DFT-r2SCAN run on MgZn2-type ZrTc2, spin-orbit: if heavy finished: logarithmic mean energy of the phonons that couple in r2SCAN, with any correction for spin-orbit coupling = 13.9 meV, London penetration depth without defects in r2SCAN, with any correction for spin-orbit coupling = 74 nm, coherence length without defects = 14 nm, spread of the superconducting gap over the Fermi surface in r2SCAN, with any correction for spin-orbit coupling = 25 %, product of λ and the phonons' mean square energy in r2SCAN, with any correction for spin-orbit coupling = 320 meV²